DFT results

monoclinic LiPrO2 (P21/c, No. 14), N_O, crystallographic site 4e, x/a = 0.41, y/b = 0.24, z/c = 0.98 / r²SCAN with HSE06 band edges / no-phonon line energy for electron trapping by the defect in charge state 0 2.94 eV / Franck-Condon shift dFC for capture of an electron by a center of charge 0 0.97 eV / avg. phonon energy (e⁻ capture at q = 0) 48 meV / lower bound on the electron–phonon coupling strength (Huang–Rhys S) for electron capture at defect charge 0 20.1 / classical activation energy for non-radiative electron capture by a centre of charge 0 1.01 eV / luminescence band maximum for radiative capture of an electron by the defect with charge 0 1.97 eV
tetragonal Al2GeSe (I-42d, No. 122), F_Se / r²SCAN with HSE06 band edges / no-phonon line energy for electron trapping by the defect in charge state 0 0.95 eV / Franck-Condon shift dFC for capture of an electron by a center of charge 0 0.75 eV / avg. phonon energy (e⁻ capture at q = 0) 19 meV / lower bound on the electron–phonon coupling strength (Huang–Rhys S) for electron capture at defect charge 0 40.1 / classical activation energy for non-radiative electron capture by a centre of charge 0 0.01 eV